First-principles data

We ran MACE-MPA-0 (machine-learned potential) on BiSb3Se2Te4 (Cm, #8) and found that its volume of the conventional unit cell (Z = 2) is 669.5 Å³. We ran PBEsol on Fe7PtPd6 (P4/mmm, #123) and found that its unit-cell volume (14 atoms) is 185.7 Å³. We ran SCAN on MgGa3 (Pm-3m, #221) and found that its cell volume is 69.35 Å³ and its number of atoms in the cell is 4. When SrPbGeSe4 (Ama2, #40) is calculated with PBEsol, the volume of the conventional unit cell is 777.9 Å³, the number of atoms in the cell is 28 and the volume per atom is 27.78 Å³.